Formula, Space group, System, Method, Remark, Result, measured
monoclinic C₂H₃KN₁₀O₃, P2₁/c, -, r²SCAN+rVV10, -, average partial charge on potassium by Bader partitioning 0.89 e; average partial charge on carbon by Bader partitioning 1.54 e; average partial charge on oxygen by Bader partitioning -0.78 e; average partial charge on nitrogen by Bader partitioning -0.35 e; average partial charge on hydrogen by Bader partitioning 0.60 e, -
cubic Co4 Ir1 Nb1, F4̄3m, -, PBEsol, -, D(E) averaged from about 0.2 eV below to about 0.2 eV above E_F 1.592 states/eV per atom; spin polarisation of the electronic states near the Fermi level -57.30 %; Voigt–Reuss–Hill shear modulus 108.9 GPa; Hill Young's modulus E_H 285.0 GPa; C11 391.0 GPa; C12 177.5 GPa, -
tetragonal Rh1 Si3 Sm1, I4mm, -, r²SCAN, -, absorption cross section per unit volume of a small sphere in water from 400 to 700 nm 12 μm²/μm³; absorption cross section per unit volume of a small sphere in water from 700 to 1350 nm 4.7 μm²/μm³, -
tetragonal Hf2 Ni1, I4/mcm, -, PBEsol with spin–orbit coupling, -, EPC constant λ 0.44; Σλ_ν/λ for the three lowest phonon branches (ν = 1–3) 40 %; critical temperature for superconductivity 0.33 K; anisotropic T_c 0.27 K; T_c^McMillan 0.40 K; critical temperature T_c estimated with the Allen–Dynes equation 0.41 K, superconducting temperature 0.87 K (C16)
Cu3AsO4, I-42m, -, HSE06+D3, -, volume per atom 11.8 A^3/atom, -
CaTiF6, C2/m, "(100) surface, 8.2 Å film", PBEsol, -, E_vac − E_CBM 4.67 eV, -
Ba4SrIn2, R-3m, -, r²SCAN, -, barium 5p occupation number per atom 6.0; centroid of the occupied Ba 5p PDOS (E_F = 0) -14.28 eV; indium 5s occupation number per atom 1.7; centroid of the occupied In 5s PDOS (E_F = 0) -4.67 eV; indium 5p occupation number per atom 3.6; centroid of the occupied In 5p PDOS (E_F = 0) -0.62 eV, -
AgZr4Se8, R-3m, -, r²SCAN+rVV10, "metallic, and in good metals electrons carry most of the heat", K/μ 2.21; v_l 3.48 km/s; transverse sound velocity 1.85 km/s; average elastic wave velocity v_m 2.06 km/s; Debye temperature T_D 209 K; glass limit of κ_lat 0.46 W/mK, -
Rh (110) deposited on GdGaO₃ (100), -, -, r²SCAN+rVV10, this method failed a lab check: work of separation, interfacial work of separation 1.94 J/m^2, -
monoclinic Al1 Ca1 Sr1, C2/m, -, r²SCAN, -, average partial charge on strontium by Bader partitioning 1.20 e; average partial charge on calcium by Bader partitioning 0.52 e; average partial charge on aluminum by Bader partitioning -1.68 e, -
orthorhombic Ge1 Hf1 Te4, Cmc2₁, -, r²SCAN+rVV10, -, one-dimensional r.m.s. amplitude of vibration of hafnium atoms at 0 K 0.033 Å; one-dimensional r.m.s. amplitude of vibration of germanium atoms at 0 K 0.043 Å; one-dimensional r.m.s. amplitude of vibration of tellurium atoms at 0 K 0.040 Å, -
tetragonal Co2 Fe1 Ga1, P4/mmm, "neutral Co-on-Fe antisite defect (Co_Fe), 32-atom host supercell", mBEEF, -, D(E) averaged from about 0.4 eV below to about 0.4 eV above E_F 0.456 states/eV per atom; spin polarisation of the electronic states near the Fermi level -14.39 %; net spin magnetisation per cell 41.32 Bohr magnetons; largest on-site spin moment 2.908 Bohr magnetons, -